Simulation summary

| Compound | Space group | Method | Magnetic moment [μB per formula unit] |
|---|---|---|---|
| BaSi₆N₈ | Imm2 | r²SCAN | 0.00 |
| Sc₂BiO | P6₃/mmc | r2SCAN+rVV10 | 0.00 |